Simulation summary

[HSE06 hybrid DFT] α-quartz silica, zirconium substituting for silicon paired with interstitial hydrogen: binding energy Eb ((Zr_Si-H_i)[1+] formed from Zr_Si[0] + H_i[1+], energy released on pairing) = 0.36 eV, binding energy Eb ((Zr_Si-H_i)[1−] formed from Zr_Si[0] + H_i[1−], energy released on pairing) = 0.78 eV
[r2SCAN meta-GGA] orthorhombic YbAlPO (Pmc21): ΔE_hull = 125 meV/atom, cohesive energy Ec = 4.99 eV/atom, density ρ = 5.51 g cm⁻³, formation energy with SOC = -2.015 eV/atom